Rh3Se8 (R-3) | DFT-PBE | energy of formation: -0.3 eV/atom
Na5Mn6Pd12O36 (Cm) | r²SCAN+U | energy of formation: -1.1 eV/atom
PdSCl (C2/m) | r²SCAN+rVV10 | energy of formation: -0.5 eV/atom
ordered ZnS0.5Se0.5 (P-6m2) | revPBE | energy of formation: -0.5 eV/atom
BaSrHf2O6 (P4/mmm) | DFT-PBEsol (remark: doubtful: it includes the strain energy of another functional's geometry) | energy of formation: -3.5 eV/atom
SrBiO2Br (Cmcm) | HSEsol | energy of formation: -2.0 eV/atom
Cs2PbGeBr6 (P21/m) | r²SCAN+rVV10 | energy of formation: -1.3 eV/atom
NbCo2Ni (Ama2) | DFT-r2SCAN | energy of formation: -0.1 eV/atom
Ag2Mo3O10 (Fmm2) | DFT-r2SCAN | energy of formation: -1.6 eV/atom
BaEuMg2Ag2 (Pmn21) | DFT-PBE | energy of formation: -0.2 eV/atom
SrCu (P63/mmc) | DFT-r2SCAN | energy of formation: -0.1 eV/atom
WC-type zirconium monotelluride | r²SCAN+rVV10 | energy of formation: -1.1 eV/atom
Ag3Mg2F7 (I4/mmm) | DFT-r2SCAN | energy of formation: -2.5 eV/atom
ScReB4 (Cmmm) | DFT-r2SCAN | energy of formation: -0.6 eV/atom
MoCoSi (F-43m) | optB86b-vdW (remark: doubtful: it includes the strain energy of another functional's geometry) | energy of formation: -0.2 eV/atom
K3CuGe4 (P-4m2) | DFT-PBE | energy of formation: -0.2 eV/atom